Calculated properties

Q: What does r2SCAN + SOC give for hole transport in K2Ni3S4 (Fddd) (remark: The undoped crystal's own electrons and holes change the coefficient by 10 μV/K or more up to 10¹⁸ per cm³ at 600 K and up to 10¹⁹ at 900 K, and the second set's often at heavier doping and lower temperature too. Those values, of which some even have their sign reversed, hang on the gap, and on giving electrons and holes the same relaxation time. r2SCAN usually makes a gap too narrow. HSE06 gives these bands a gap of 2.20 eV)?
A: The highest power factor over relaxation time (300 K) is 13 ×10¹⁰ W/(m K² s), the highest power factor over relaxation time (600 K) is 14 ×10¹⁰ W/(m K² s) and the highest power factor over relaxation time (900 K) is 13 ×10¹⁰ W/(m K² s).

Task: estimate the r2SCAN + SOC result for conduction-band electrons in AgPdAuF6 (P42nm) (remark: The undoped crystal's own electrons and holes change the coefficient by 10 μV/K or more up to 10¹⁹ per cm³ at 600 K and up to 10²⁰ at 900 K, and the second set's often at heavier doping and lower temperature too. Those values hang on the gap, and on giving electrons and holes the same relaxation time. r2SCAN usually makes a gap too narrow. HSE06 gives these bands a gap of 1.04 eV).
Answer: highest power factor over relaxation time (300 K) 10 ×10¹⁰ W/(m K² s), highest power factor over relaxation time (600 K) 22 ×10¹⁰ W/(m K² s) and highest power factor over relaxation time (900 K) 31 ×10¹⁰ W/(m K² s)

Task: estimate the r2SCAN + SOC result for conduction-band electrons in AgTaWO6 (R3).
Answer: highest power factor over relaxation time (300 K) 30 ×10¹⁰ W/(m K² s), highest power factor over relaxation time (600 K) 67 ×10¹⁰ W/(m K² s) and highest power factor over relaxation time (900 K) 98 ×10¹⁰ W/(m K² s)

Task: estimate the r2SCAN + SOC result for holes in ScCuSi (P-62m) (remark: The undoped crystal's own electrons and holes change the coefficient by 10 μV/K or more up to 10²¹ per cm³ at 300 K, up to 10²¹ at 600 K and up to 10²¹ at 900 K, and the second set's often at heavier doping and lower temperature too. Those values, of which some even have their sign reversed, hang on the overlap, and on giving electrons and holes the same relaxation time. r2SCAN can close a real gap. HSE06 gives these bands no gap).
Answer: highest power factor over relaxation time (900 K) 1.2 ×10¹⁰ W/(m K² s)